DFT results

AlGa$_{2}$N$_{3}$ (No. 156) by PBE -> cell volume V (6 atoms) 68.47 Å³
Al$_{3}$GaP$_{2}$Sb$_{2}$ (No. 8) by PET-OMat-S (machine-learned potential) -> conventional cell volume 403.0 Å³, number of atoms in the cell 16
MnP-type nickel germanide by LDA -> volume of the unit cell 101.3 Å³, number of atoms in the cell 8
Au$_{2}$In$_{3}$Ir (No. 123) by rMS-RPBEl -> unit-cell volume 112.4 Å³, number of formula units Z 1